HSE06 hybrid DFT predicts that InBr2I [No. 194] has an electron band mass of 0.72 m₀.
r2SCAN+rVV10 gives C16H30NiO6 [No. 2] an electron band mass of 18.00 m₀.
r2SCAN+rVV10 gives Tl3Bi2PuSe6 [C2/m] an electron band mass of 0.53 m₀.
r2SCAN+U gives V16Bi3O32 [No. 1] an electron band mass of 3.30 m₀.